Computed values

Calculations on Li4SnSiSb4 (space group Amm2) with GGA-PBE yield a conventional cell volume (20 atoms) of 492.7 Å³.
With r2SCAN+rVV10, we obtain for MgTi3N4 (space group Pm-3m, no. 221) a conventional cell volume (8 atoms) of 75.44 Å³.
Calculations on orthorhombic Bi2SiO5 (space group Cmc21, no. 36) with r2SCAN+D3(BJ)-ATM+SOC yield a conventional cell volume of 442.7 Å³ and a number of atoms in the cell of 32.
Calculations on Al2Si2S3O3 (space group P1, no. 1) with r²SCAN yield a conventional cell volume (10 atoms) of 143.9 Å³.
With r2SCAN+rVV10, we obtain for C7H5BrO2 (space group P21) a conventional cell volume (30 atoms) of 320.2 Å³ and a volume per atom of 10.67 Å³.
With GGA-PBEsol, we obtain for Ni5Si2 (space group Cccm, no. 66) a conventional cell volume (28 atoms) of 301.8 Å³ and a volume per atom of 10.78 Å³.
Calculations on TaMo6 (space group R-3m, no. 166) with PET-MAD-S 1.6 (machine-learned potential) yield a conventional cell volume (hexagonal axes) of 336.6 Å³ and a number of formula units Z of 3.
Calculations on Sr3BiCuSnTe6 (space group P63, no. 173) with r²SCAN yield a conventional cell volume (24 atoms) of 840.5 Å³ and a volume per atom of 35.02 Å³.
Calculations on Na2YSbO4 (space group P2/m) with vdW-DF2 yield a conventional cell volume (Z = 1) of 119.0 Å³.
Calculations on KLiZnO2 (space group C2/m, no. 12) with HSE yield a conventional cell volume (20 atoms) of 257.4 Å³.
With r2SCAN+rVV10, we obtain for CrCl2 (space group P42/mnm) a conventional cell volume of 136.3 Å³ and a number of atoms in the cell of 6.
Calculations on WReS3Te (space group P3m1, no. 156) with r2SCAN+D3(BJ)-ATM yield a conventional cell volume of 116.9 Å³ and a number of atoms in the cell of 6.
With MACE-MPA-0 (machine-learned potential), we obtain for Au5Pt3 (space group P4/mmm, no. 123) a conventional cell volume (Z = 1) of 136.7 Å³.
With SevenNet-0+D3(BJ) (machine-learned potential), we obtain for MgZn5O6 (space group C2, no. 5) a conventional cell volume (24 atoms) of 290.9 Å³.
With r²SCAN, we obtain for Ra2AmSbO6 (space group R-3m, no. 166) a conventional cell volume (hexagonal axes) of 486.0 Å³, a number of atoms in the cell of 30 and a volume per atom of 16.20 Å³.
Calculations on PtMg2 (space group Fm-3m, no. 225) with SCAN yield a conventional cell volume of 237.0 Å³ and a number of atoms in the cell of 12.
Calculations on In3Al2P4As (space group Cm, no. 8) with PET-OMAD-S (machine-learned potential) yield a conventional cell volume of 476.9 Å³ and a number of formula units Z of 2.
With PET-OMat-S (machine-learned potential), we obtain for Nb3V2Fe (space group P2/m, no. 10) a conventional cell volume of 92.03 Å³ and a number of atoms in the cell of 6.
Calculations on YAgThTe4 (space group P21/m, no. 11) with r2SCAN+D4 yield a conventional cell volume (14 atoms) of 487.6 Å³.
Calculations on AgFeRh4Al2 (space group P4/mmm, no. 123) with MACE-MPA-0 (machine-learned potential) yield a conventional cell volume of 114.2 Å³, a number of atoms in the cell of 8 and a volume per atom of 14.28 Å³.
With r²SCAN, we obtain for RuCo5 (space group P-62m) (remark: doubtful) a conventional cell volume of 68.06 Å³, a number of formula units Z of 1 and a volume per atom of 11.34 Å³.
With HISS, we obtain for V5Cu (space group Cmmm, no. 65) a conventional cell volume of 153.7 Å³ and a number of atoms in the cell of 12.
With r²SCAN, we obtain for MgZn3SeTe3 (space group Amm2, no. 38) a conventional cell volume of 453.2 Å³ and a number of formula units Z of 2.
Calculations on delta-NbN with r²SCAN yield a conventional cell volume (Z = 4) of 88.08 Å³ and a volume per atom of 11.01 Å³.
Calculations on Sb4AsPS4 (space group Cm) with PET-MAD-S 1.6 (machine-learned potential) yield a conventional cell volume of 498.4 Å³ and a number of atoms in the cell of 20.
With HSE06+D3, we obtain for SbPoI (space group R3m, no. 160) a conventional cell volume (hexagonal axes, 9 atoms) of 315.2 Å³ and a volume per atom of 35.02 Å³.
With r2SCAN+D4, we obtain for Li2Ag4Te3 (space group P21/c) a conventional cell volume (Z = 4) of 797.8 Å³.
With r²SCAN, we obtain for Hf3Ge2 (space group P4/mbm) a conventional cell volume of 187.5 Å³ and a number of formula units Z of 2.
Calculations on NbVCo2 (space group P4/mmm, no. 123) with GGA-PBEsol yield a conventional cell volume (Z = 1) of 50.19 Å³.
With GGA-PBEsol, we obtain for Rh5Sn (space group R32, no. 155) a conventional cell volume (hexagonal axes, 18 atoms) of 260.1 Å³ and a volume per atom of 14.45 Å³.
With GGA-PBEsol, we obtain for Fr2CsAgF6 (space group Fm-3m) a conventional cell volume of 883.7 Å³ and a number of formula units Z of 4.
With LDA, we obtain for B2 TmAu a conventional cell volume (2 atoms) of 41.24 Å³ and a volume per atom of 20.62 Å³.